Computed values

| compound | space group | method | result |
|---|---|---|---|
| tetragonal NaNbO₃ | P4/mbm | CHGNet 0.3.0 (machine-learned potential) | unit cell volume 125.0 Å³; number of atoms in the cell 10 |
| calcium aluminum gallium oxide (CaAl₂Ga₂O₇) | P1̄ | SevenNet-0 (machine-learned potential) | unit cell volume (Z = 2) 321.6 Å³ |